Simulation summary

[DFT-r2SCAN] orthorhombic CdPdEu (Pnma, orthorhombic): ρ × λ (worst axis) = 21.9 ×10⁻¹⁶ Ω m², spin polarization of the current = -25 %
[DFT-r2SCAN] orthorhombic AlPt₂Mn (Cmmm, orthorhombic) (remark: not the ground state; without LO-TO splitting): ω_max(Γ) = 283 1/cm
[r2SCAN+SOC] cubic InCu₇ (Fm3̄m, cubic): ΔH_f = 0.04 eV atom⁻¹
[HSE06+SOC] MoSi2-type Al₂Os: Seebeck coefficient S of the undoped material at 600 K = 421 μV/K, Seebeck coefficient S of the undoped material at 900 K = 286 μV/K
[r2SCAN+rVV10] rhombohedral La₈P₃Te₃S (R3̄m, rhombohedral): Te 5s-band center vs. E_F (occupied states) = -11.82 eV, number of electrons in occupied 5p states per Te atom = 4.4, Te 5p-band center vs. E_F (occupied states) = -3.53 eV, number of electrons in occupied 3p states per S atom = 4.5, S 3p-band center vs. E_F (occupied states) = -4.47 eV
[HSE06+D3] orthorhombic Er₂TeS₂ (Immm, orthorhombic) (remark: 4f levels left out): theoretical direct band gap = 2.78 eV, bandgap calculated with spin–orbit coupling (SOC) = 2.24 eV
[r2SCAN+rVV10] orthorhombic ZnSr₂As₂ (Cmc2₁, orthorhombic): theoretical direct band gap = 0.86 eV
[r2SCAN+rVV10] Tl2ScPaTe4 (P2/m): total DOS at the Fermi energy calculated with SOC = 0.45 per eV per atom
[DFT-HSE06] monoclinic C₆H₁₂CaCoO₁₂ (C2/c, monoclinic): size of the largest magnetic moment inside any cobalt atomic sphere = 2.65 Bohr magnetons
[DFT-r2SCAN] hexagonal Bi₅MgHo₃ (P6₃/mcm, hexagonal): intermediate-to-maximum principal plasma frequency ratio = 0.72, solar-weighted absorptance of a planar surface = 44 %, visible light transmission (VLT) at 10 nm film thickness = 21 %, plasmonic figure of merit −ε′/ε″ at 633 nm = 0.00, R(633 nm) = 55 %, variation of reflectance R with polarisation at 633 nm = 4 points
[DFT-r2SCAN] NpRu2Si2 (I4/mmm), (100) surface, 4.1 Å film: E_vac − E_F = 4.53 eV
[r2SCAN+rVV10] Y₂SiO₅(201̄) covered by Zr₃Al₃C₅(0001) (remark: this method failed a lab check: work of separation): interface separation energy = 1.51 J/m²
[DFT-r2SCAN] triclinic PdNi₇Si₈ (P1̄, triclinic), at 600 kelvin: median mean free path (MFP) of heat-conducting phonons = 22 nm, κ-weighted median phonon speed = 3.8 km/s, thermal-conductivity-weighted median phonon lifetime = 5.2 ps
[DFT (LDA)] monoclinic PbSiGe₂ (C2/m, monoclinic): bulk modulus B = 62 GPa
[DFT-r2SCAN] tetragonal PdCa₂H₆ (I4/mmm, tetragonal): volume per atom = 9.9 Å³ per atom
[r2SCAN+rVV10] Ba₃MgNb₂O₉(011̄1) covered by Pd(100) (remark: this method failed a lab check: work of separation): interface separation energy = 1.83 J/m²